First-principles data

Fe$_{3}$NiO$_{5}$F (space group P2$_{1}$) | r2SCANh | band gap by r2SCANh: 2.84 eV | excess of the least direct gap over the band gap by r2SCANh: 0.06 eV